Calculated properties

Crystal	Space group	Method	Remark	Result
trigonal Hg2PdCu3	P-3m1	DFT (r2SCAN)	-	volume of the unit cell (Z = 1) 90.12 Å³
orthorhombic Hf2CN	Pmmn	DFT (PBE)	-	unit cell volume (Z = 2) 96.99 Å³
orthorhombic Ga3Al2AsNP3	C2221	DFT (r2SCAN)	-	unit cell volume 736.4 Å³; number of formula units Z 4
orthorhombic Ac2S3 (actinium sulfide)	Pnma	r²SCAN+rVV10	-	volume of the conventional unit cell 551.2 Å³; number of atoms in the cell 20
rhombohedral Nb4Rh	R-3m	DFT (r2SCAN)	-	volume of the conventional unit cell (hexagonal axes, Z = 3) 255.9 Å³
monoclinic Sn2SiSe3S	Cm	PET-OMAD-S (machine-learned potential)	-	cell volume 387.4 Å³; number of atoms in the cell 14
monoclinic ZrI4 (zirconium tetraiodide)	P2/c	PBE+D3(BJ)	-	unit cell volume (10 atoms) 397.8 Å³; volume per atom 39.78 Å³
orthorhombic NaAgF2	Pmma	vdW-DF3-opt2	-	volume of the unit cell 112.6 Å³; number of atoms in the cell 8
tetragonal Tl2MnCrBr6	I4/m	r²SCAN+U+rVV10	-	volume of the unit cell 573.4 Å³; number of formula units Z 2; volume per atom 28.67 Å³
β-potassium carbonate	-	DFT (r2SCAN)	-	unit cell volume 372.2 Å³; number of atoms in the cell 24
triclinic SnGeSi2O8	P1	rigid-ion Morse (force field)	-	unit cell volume 199.9 Å³; number of formula units Z 1
cubic In2O (indium suboxide)	Pn-3m	DFT (PBEsol)	-	volume of the unit cell (6 atoms) 125.9 Å³
Sr2PdCuAs4	Amm2	PET-OMAD-S (machine-learned potential)	-	unit-cell volume 336.9 Å³; number of formula units Z 2
tetragonal Pd3PtAu4	I4/mmm	DFT (r2SCAN)	-	conventional cell volume 259.2 Å³; number of formula units Z 2
rhombohedral CaLu2SnO6	R3	r²SCAN+D3(BJ)	-	unit-cell volume (hexagonal axes, 30 atoms) 400.3 Å³
alpha-phosphorus sesquisulfide	Pnma	DFT (PBE)	it relaxed far from the starting structure	cell volume V (56 atoms) 1945 Å³
hexagonal GdPdSn	P-62m	MACE-MPA-0 (machine-learned potential)	-	unit cell volume 204.7 Å³; number of atoms in the cell 9; volume per atom 22.75 Å³
orthorhombic NaAg3F4	Pmmn	DFT (r2SCAN)	-	unit cell volume (16 atoms) 256.8 Å³; volume per atom 16.05 Å³
CsCl-type LiAg	Pm-3m	DFT (r2SCAN)	-	unit cell volume (2 atoms) 31.09 Å³; volume per atom 15.54 Å³
MgSnBr6	R-3	SevenNet-0 (machine-learned potential)	-	unit cell volume (hexagonal axes, Z = 3) 740.3 Å³
orthorhombic RuCoNiSi6	Imm2	DFT (PBEsol)	-	volume of the conventional unit cell (Z = 2) 242.5 Å³
Bi3Ir3O11	Pn-3	DFT (r2SCAN)	-	volume of the unit cell 831.0 Å³; number of formula units Z 4
hexagonal Ta3Sn	P63/mmc	DFT (PBEsol)	-	cell volume 147.4 Å³; number of formula units Z 2
cubic Ba2RuCoO6	Fm-3m	MACE-MPA-0 (machine-learned potential)	-	volume of the unit cell (Z = 4) 540.3 Å³
Li2In2S3Se	C2	PET-MAD-S 1.6 (machine-learned potential)	-	unit cell volume 378.1 Å³; number of atoms in the cell 16; volume per atom 23.63 Å³
orthorhombic RbBa2BiO5	Immm	DFT (r2SCAN)	-	volume of the unit cell 343.3 Å³; number of formula units Z 2
orthorhombic Mo2SSe3	Pmn21	PBE+D3(BJ)	-	volume of the unit cell (12 atoms) 229.5 Å³
rhombohedral WMoO6	R3m	hybrid DFT (HSE06)	-	unit cell volume (hexagonal axes) 335.7 Å³; number of formula units Z 3
La6VN	P4/nmm	DFT (r2SCAN)	-	volume of the unit cell 498.7 Å³; number of atoms in the cell 16
chalcopyrite copper gallium sulfide	I-42d	optB88-vdW	-	volume of the unit cell 310.7 Å³; number of formula units Z 4; volume per atom 19.42 Å³
half-Heusler HfCoBi	-	PET-OMat-S (machine-learned potential)	-	unit cell volume 238.0 Å³; number of formula units Z 4; volume per atom 19.83 Å³
monoclinic TaS2 (tantalum disulfide)	C2/m	optB86b-vdW	-	unit cell volume 461.0 Å³; number of formula units Z 8